compound & space group & theory & unit cell volume (18 atoms) [Å³] \\
\hline
SnC$_{2}$O$_{6}$ & C222 & LDA & 179.6 \\